- EuGe₃ (No. 194): DFT (r2SCAN) isochoric heat capacity (50 K) 47.6 J/(mol K), isochoric heat capacity (100 K) 78.8 J/(mol K), isochoric heat capacity (200 K) 93.6 J/(mol K), isochoric heat capacity (298 K) 96.8 J/(mol K), isochoric heat capacity (600 K) 99.2 J/(mol K), isochoric heat capacity (1000 K) 99.6 J/(mol K)
- Th₃Ge₂ (No. 127): DFT (r2SCAN) energy above hull 0.0 meV/atom, cohesive energy 5.87 eV/atom, states at Fermi level 0.82 per eV per atom, unenhanced Sommerfeld coefficient 9.70 mJ/(mol K²), density 10.5 g/cm³, formation energy with spin-orbit coupling -0.758 eV/atom; vs experiment: density = 10.54 g/cm³ (Th3Si2 type, X-ray)
- UCoSbH₂ (No. 194): DFT (r2SCAN) energy above hull 5 meV/atom, cohesive energy 3.88 eV/atom, states at Fermi level 0.41 per eV per atom, unenhanced Sommerfeld coefficient 4.85 mJ/(mol K²), density 10.41 g/cm³, formation energy with spin-orbit coupling -0.388 eV/atom
- ScZrFeNi (F-43m): DFT (r2SCAN) energy above hull 128 meV/atom, cohesive energy 4.96 eV/atom, states at Fermi level 0.47 per eV per atom, unenhanced Sommerfeld coefficient 4.40 mJ/(mol K²), density 6.50 g/cm³